| formula | symmetry | method | result |
|---|---|---|---|
| Fe$_{4}$Hf$_{5}$Sc | P4/mmm | r²SCAN | states at the Fermi level per eV per atom of its element (Sc 3d) 0.39; states at the Fermi level per eV per atom of its element (Hf 5d) 0.34; states at the Fermi level per eV per atom of its element (Fe 3d) 0.22 |
| Pd$_{6}$CoMg | P4/mmm | r²SCAN | states at the Fermi level per eV per atom of its element (Co 3d) 1.23; states at the Fermi level per eV per atom of its element (Pd 4d) 0.94 |
| Mg$_{7}$Ba$_{3}$Ge$_{4}$ | C2/m | r²SCAN | states at the Fermi level per eV per atom of its element (Ba 5d) 0.45; states at the Fermi level per eV per atom of its element (Ge 4s) 0.020; states at the Fermi level per eV per atom of its element (Ge 4p) 0.38 |
| RhCu$_{2}$Se$_{2}$S | C2/m | r²SCAN | states at the Fermi level per eV per atom of its element (Cu 3d) 0.36; states at the Fermi level per eV per atom of its element (Rh 4d) 0.54; states at the Fermi level per eV per atom of its element (Se 4p) 0.47; states at the Fermi level per eV per atom of its element (S 3p) 0.74 |
| Be$_{2}$Pd$_{3}$Ti | P4/mmm | r²SCAN | states at the Fermi level per eV per atom of its element (Ti 3d) 0.84; states at the Fermi level per eV per atom of its element (Pd 4d) 0.14 |
| AuNiLaCa | Amm2 | r²SCAN | states at the Fermi level per eV per atom of its element (Ca 3d) 0.45; states at the Fermi level per eV per atom of its element (La 5d) 1.13; states at the Fermi level per eV per atom of its element (La 4f) 0.11; states at the Fermi level per eV per atom of its element (Ni 3d) 0.35; states at the Fermi level per eV per atom of its element (Au 5d) 0.054 |
| Ga$_{3}$Pt$_{4}$CrSr$_{2}$ | P$\bar{4}$m2 | r²SCAN | states at the Fermi level per eV per atom of its element (Sr 4d) 0.37; states at the Fermi level per eV per atom of its element (Cr 3d) 0.60; states at the Fermi level per eV per atom of its element (Pt 5d) 0.28; states at the Fermi level per eV per atom of its element (Ga 4s) 0.12; states at the Fermi level per eV per atom of its element (Ga 4p) 0.49 |
| WVNb$_{6}$ | Amm2 | r²SCAN | states at the Fermi level per eV per atom of its element (Nb 4d) 0.83; states at the Fermi level per eV per atom of its element (V 3d) 0.98; states at the Fermi level per eV per atom of its element (W 5d) 0.62 |
| Sr2MgIn3Sn4 | P-4m2 | r²SCAN | states at the Fermi level per eV per atom of its element (Sr 4d) 0.16; states at the Fermi level per eV per atom of its element (In 5s) 0.11; states at the Fermi level per eV per atom of its element (In 5p) 0.19; states at the Fermi level per eV per atom of its element (Sn 5s) 0.063; states at the Fermi level per eV per atom of its element (Sn 5p) 0.23 |
| ZnCo$_{2}$Ti$_{6}$ | Immm | r²SCAN | states at the Fermi level per eV per atom of its element (Ti 3d) 0.95; states at the Fermi level per eV per atom of its element (Co 3d) 0.39; states at the Fermi level per eV per atom of its element (Zn 3d) 0.018 |
| AgLa$_{5}$ | Cm | r²SCAN | states at the Fermi level per eV per atom of its element (La 5d) 1.05; states at the Fermi level per eV per atom of its element (La 4f) 0.11; states at the Fermi level per eV per atom of its element (Ag 4d) 0.074 |
| AgMg$_{4}$ | I4/mmm | r²SCAN | states at the Fermi level per eV per atom of its element (Ag 4d) 0.024 |
| Sn$_{2}$Ba$_{3}$Ge$_{2}$ | Immm | r²SCAN | states at the Fermi level per eV per atom of its element (Ba 5d) 0.58; states at the Fermi level per eV per atom of its element (Sn 5s) 0.036; states at the Fermi level per eV per atom of its element (Sn 5p) 0.41; states at the Fermi level per eV per atom of its element (Ge 4s) 0.12; states at the Fermi level per eV per atom of its element (Ge 4p) 0.48 |
| EuCsS$_{2}$ | P6$_{3}$/mmc | r2SCAN+rVV10 | states at the Fermi level per eV per atom of its element (Eu 5d) 0.032; states at the Fermi level per eV per atom of its element (Eu 4f) 1.75; states at the Fermi level per eV per atom of its element (S 3p) 0.41 |
| Co$_{3}$Fe$_{2}$Mn | P4/mmm | r²SCAN | states at the Fermi level per eV per atom of its element (Mn 3d) 0.17; states at the Fermi level per eV per atom of its element (Fe 3d) 0.050; states at the Fermi level per eV per atom of its element (Co 3d) 0.088 |
| CoRh4Ir5 | P4/mmm | r²SCAN | states at the Fermi level per eV per atom of its element (Co 3d) 1.09; states at the Fermi level per eV per atom of its element (Rh 4d) 1.02; states at the Fermi level per eV per atom of its element (Ir 5d) 1.01 |